- SnVO2 (space group R-3m): r²SCAN+DMFT at 600 K (remark: with mostly assumed scattering, and sensitive to the k-mesh) DMFT power factor in the paramagnetic state at 600 K 0.1 μW/(cm K²)